First-principles data

crystal; space group; system; theory; remark; result
orthorhombic Ni5Sb; Cmmm; -; PET-OMat-S (machine-learned potential); without LO-TO splitting; highest-frequency Γ mode without LO–TO splitting 260 cm^-1
SrBiBSe4; C2/m; -; r²SCAN+rVV10; -; "Bi 6s PDOS per atom integrated over occupied states 1.9; bismuth 6s band centre (filled states only, valence band top at zero) -10.43 eV; Bi 6p PDOS per atom integrated over occupied states 2.4; B 2p PDOS per atom integrated over occupied states 2.3; Se 4p PDOS per atom integrated over occupied states 4.6; selenium 4p band centre (filled states only, valence band top at zero) -2.34 eV"
rhombohedral In2Mg3Se6; R3; for T = 300 K; r²SCAN+rVV10; -; "median mean free path of heat-carrying phonons 81 nm; median heat-carrier speed 1.7 km/s; τ_median of heat-conducting phonons 48 ps"
alpha-P3N5; C2/c; hole carriers; HSE06+SOC; -; "thermopower at 900 K for a doping level of 1e+18 cm⁻³ 668 μV/K; thermopower at 900 K for a doping level of 1e+19 cm⁻³ 470 μV/K; thermopower at 900 K for a doping level of 1e+20 cm⁻³ 279 μV/K"
orthorhombic Pt6Sc5Y; Cmmm; -; r²SCAN; -; V/N 18.3 A^3/atom
orthorhombic SnSc4GeN; Cmcm; -; r²SCAN; -; "principal component of the electric field gradient at the tin site -4.12 ×10²¹ V/m²; asymmetry parameter of the electric field gradient at Sn 0.19; principal component of the electric field gradient at the germanium site -3.29 ×10²¹ V/m²; asymmetry parameter of the electric field gradient at Ge 0.06; absolute value of eQV_zz/h at the germanium nucleus 15.6 MHz; highest NQR transition frequency for Ge 2.59 MHz"
trigonal Sn4NbS6Se4; P3m1; -; r²SCAN+D3(BJ)-ATM+SOC; -; computed band gap 0.00 eV
NaCu2MnCl6; C2/c; -; r²SCAN+U; -; "intraband plasma frequency 0.67 eV; rms electron group velocity at EF 0.90 ×10⁵ m/s; interconnect figure of merit ρλ 109 ×10⁻¹⁶ Ω m²; minimum plasma frequency 0.45 eV; max. plasma freq. 0.79 eV; resistivity–mean free path product along the best axis 86.5 ×10⁻¹⁶ Ω m²"